Computed values

Within DFT-PBEsol, In2SbBi (I-42d, no. 122) is found to have a volume of the conventional unit cell (16 atoms) of 574.0 Å³.